DFT results

When HfCrAl4 (Pmma, no. 51) is calculated with PBEsol+DMFT, the coefficient of the T-linear term in the electronic heat capacity is 31.476 mJ/(mol K²).